Calculated properties

compound	symmetry	theory	result
orthorhombic Ru2PtPdNi4 intermetallic	Pmm2, orthorhombic	MACE-MPA-0 (machine-learned potential)	lowest optical phonon at the zone centre (negative if imaginary) 94.76 cm⁻¹
C28H22N2Nd2O18	P-1	r²SCAN+rVV10	distance to the next valence band 0.15 eV
tetragonal zinc beryllium sulfide (ZnBeS2)	I-42d, tetragonal	HSE06	net magnetic moment 0.00 μB per atom
rhombohedral In3Al4P4Bi3	R3m, rhombohedral	PET-OMat-S (machine-learned potential)	formation energy -0.18 eV per atom
monolayer SnS2 in contact with Au(111)	-	r²SCAN+rVV10	unrelaxed work of separation 0.582 J/m²; spacing 2.57 Å; work function of the contact 5.27 eV; change of vacuum level on adding the sheet -0.138 eV
Sc4Bi3Te	Cmmm	PBEsol	volume 25.7 Å³ per atom
rhombohedral indium zirconium nitride (In3Zr9N10)	R-3m, rhombohedral	r2SCAN	formation energy -1.61 eV per atom
trigonal Mg7Pd2Ag intermetallic	P3m1, trigonal	vdW-DF-C09	density of states within about 0.2 eV of the Fermi level 0.401 states/eV per atom